Compound	Space group	System	measured	Theory	Calculated E_gap [eV]
YScO3 (yttrium scandium oxide)	P63/mmc, No. 194	-	YScO3 (phase not stated): band gap 5.8 eV (film, co-sputtered on Ge)	DFT-HSE06	4.9
C9H5N	P-1, No. 2	(001) plane strained biaxially by -0.75%	-	AK13	3.2